Simulation summary

crystal  space group  functional  plasmonic quality −ε1/ε2 at 300 nm
In4SbAs3  No. 215  r2SCAN+rVV10  0.00